Crystal; Symmetry; Method; Remark; Total magnetic moment [μB per formula unit]
Ir1 O4 Pt1; No. 109; r2SCAN; the magnetic order is undecided; 0.58
Ir2 Mn1 Sn1; No. 225; LDA; another spin order may be lower; 4.80
Mn3Fe5; R32; AM05; another spin order may be lower; 19.10
BaAg2Te2O8; P1; r2SCAN; -; 0.00
Br1 F2 Na1; No. 166; r2SCAN; -; 0.00
Cu1 F1 Sr1 Te1; No. 129; r²SCAN+rVV10; -; 0.00
perovskite KNiF3; -; rVV10; in its own antiferromagnetic order; 0.00
TiTaO4; P21/c; HSE12s; other calculations of this phase find no net moment; 1.00
In2 Mg1 O4; No. 74; r²SCAN+rVV10; -; 0.00
Mo3 Se3 Te5 V1; No. 156; HSE06; another spin order may be lower; 1.05
Na2Si2Se5; Cmcm; r²SCAN+rVV10; -; 0.00
LaMg2Co; Cmcm; r2SCAN; -; 0.00
Ba1 Co2 Ge1 O6; No. 63; r²SCAN+U; -; 0.00
Mn1 Ni6 Ta1; No. 123; r2SCAN; -; 4.81
Co1 Cu2 Se2 Si1 Te2; No. 5; r²SCAN+rVV10; not the ground state; 2.99
O1 V1; No. 187; r²SCAN+U; -; 0.00
Ge1 Mn1 N5 Si2; No. 8; r2SCAN; the magnetic order is undecided; 0.00
HfTiN2; I41/amd; r2SCAN; -; 0.00
Al2 Ga1 Mn1; No. 139; SOGGA; other calculations of this phase find no net moment; 1.91
L12 Ni3Co; No. 221; PBEsol; -; 3.62
Co4 Hf3 Zr1; No. 166; r2SCAN; -; 3.88
O6 Sr2 Ti1 Zr1; No. 14; r2SCAN; -; 0.00
Gd2 O2 Se1; No. 164; r2SCAN; other calculations of this phase find no net moment; 14.0
Cu1 F6 Ga1; No. 148; r2SCAN; -; 0.00